Simulation summary

## cation-ordered wurtzite Zn3WN4
r2SCAN results
bulk modulus: 162 GPa

## triclinic Sn(PF6)F (P1, #1)
r2SCAN+rVV10 results
bulk modulus: 26 GPa

## cubic Sc3TiN4 (Pm-3m, #221)
r2SCAN results
bulk modulus: 232 GPa

## mullite-type Bi2Fe2Al2O9
r2SCAN+U results
bulk modulus: 101 GPa

## Ca3ZnIn12 (P4/mmm)
r2SCAN results
bulk modulus: 42 GPa

## monoclinic LuTaSe4 (P2/c, #13)
BEEF-vdW results
bulk modulus: 58 GPa

## cubic CsNa2As (Fm-3m, #225)
PBEsol+D3 results
bulk modulus: 20 GPa

## tetragonal LaZnN (P42/mmc, #131)
PBEsol results
bulk modulus: 101 GPa

## monoclinic Ca2V3O8 (C2/m, #12)
r2SCAN+U+rVV10 results
bulk modulus: 135 GPa

## monoclinic tritin octafluoride (P21/c, #14)
r2SCAN+rVV10 results
bulk modulus: 32 GPa

## tetragonal CuGa5 (I4/mcm, #140)
r2SCAN results
bulk modulus: 75 GPa

## NbCo5 (P-62m)
PBEsol results
bulk modulus: 243 GPa

## hexagonal Cs2TiGe3O9 (P63/m, #176)
r2SCAN results
bulk modulus: 71 GPa

## rhombohedral ZnCrF6 (R-3, #148)
r2SCAN+U results
bulk modulus: 32 GPa

## monoclinic Au4Ga2Sn5 (C2/m, #12)
r2SCAN results
bulk modulus: 69 GPa

## ZrCuGa (P63/mmc)
r2SCAN results
bulk modulus: 132 GPa

## V7AlN2 (Fm-3m)
BEEF-vdW results
bulk modulus: 215 GPa

## tetragonal Sc2CoCu (P4/mmm, #123)
r2SCAN results
bulk modulus: 94 GPa

## orthorhombic TaNb3Co2Si4 (Pmm2, #25)
r2SCAN results
bulk modulus: 222 GPa

## tetragonal Nb2Mn (I4/mmm, #139)
r2SCAN results
bulk modulus: 209 GPa

## monoclinic MnSn2F6 (C2/c, #15)
r2SCAN+U results
bulk modulus: 11 GPa

## tetragonal NaCoAs (P4/nmm, #129)
r2SCAN results
bulk modulus: 48 GPa

## tetragonal Cu6TiNbTe8 (P-4m2, #115)
r2SCAN+rVV10 results
bulk modulus: 35 GPa

## tetragonal Ga3GeAs4 (I-42m, #121)
r2SCAN+rVV10 results
bulk modulus: 62 GPa